{"formula": "ZrNi2Al5", "sg": "I4/mmm, tetragonal", "xc": "r2SCAN meta-GGA", "phonon energy ħω below which 50% of the resistivity ρ(77 K) arises [meV]": 18}
{"formula": "NaCl-type ErP", "xc": "r2SCAN meta-GGA", "phonon energy ħω below which 50% of the resistivity ρ(77 K) arises [meV]": 30}
{"formula": "MgZrRh4Zn2", "sg": "P4/mmm", "xc": "r2SCAN meta-GGA", "phonon energy ħω below which 50% of the resistivity ρ(77 K) arises [meV]": 14}
{"formula": "Zr3NiO", "sg": "Cmcm", "xc": "r2SCAN meta-GGA", "phonon energy ħω below which 50% of the resistivity ρ(77 K) arises [meV]": 13}
{"formula": "HfZr2B6", "sg": "P6/mmm, hexagonal", "xc": "PBEsol+SOC", "phonon energy ħω below which 50% of the resistivity ρ(77 K) arises [meV]": 25}